Computed values

Within r2SCAN meta-GGA, rhombohedral TiTaN₃ (R3c) is found to have an E_form of -1.34 eV atom⁻¹. Within DFT (PBE), monoclinic RbBaNbSe₄ (P2₁/m) is found to have an E_form of -1.32 eV atom⁻¹. Within DFT (PBEsol), rhombohedral AgCuSn (R3m) is found to have an E_form of 0.16 eV atom⁻¹. Within r2SCAN+rVV10, tetragonal EuZnSbF (P4/nmm) is found to have an E_form of -1.94 eV atom⁻¹. Within r2SCAN meta-GGA, monoclinic AgCrGeS₄ (Pm) is found to have an E_form of -0.54 eV atom⁻¹. Within DFT-LDA, monoclinic Hf₃ZrS₆Se₂ (Pm) is found to have an E_form of -1.76 eV atom⁻¹. Within r2SCAN+D4, alpha-tetraphosphorus tetrasulfide is found to have an E_form of -0.16 eV atom⁻¹. As measured, P4S4 (phase not stated) has a formation enthalpy of -170.5 kJ/mol (298 K). Within r2SCAN+rVV10, orthorhombic MnF₂·2H₂O (Imm2) is found to have an E_form of -1.66 eV atom⁻¹. KNa(N3)2 (P4/nbm) was studied in r2SCAN meta-GGA, where its E_form equals -0.14 eV atom⁻¹. tetragonal Ba₂BiSbI₂ (P4̄m2) was studied in r2SCAN+rVV10, where its E_form equals -1.51 eV atom⁻¹. Within DFT (PBE), tetragonal Rh₂B (I4/mcm) is found to have an E_form of -0.13 eV atom⁻¹. monoclinic WMoTe₃Se (Pm) was studied in optB86b-vdW, where its E_form equals -0.26 eV atom⁻¹. Within r2SCAN meta-GGA, KClO4 (P21/m) is found to have an E_form of -0.73 eV atom⁻¹. Experimentally, KClO4 (orthorhombic, Pnma) has a formation enthalpy of -0.7488 eV/atom (298 K). Within r2SCAN+U, Cs3Fe2Cl9 (P-3m1) is found to have an E_form of -1.64 eV atom⁻¹. trigonal metaboric acid (P3₁) was studied in r2SCAN meta-GGA, where its E_form equals -1.91 eV atom⁻¹. Measurements on HBO2 (phase not stated) find a formation enthalpy of -794.25 kJ/mol (298.15 K). cubic PaIn₃ (Pm3̄m) was studied in r2SCAN+rVV10, where its E_form equals -0.25 eV atom⁻¹.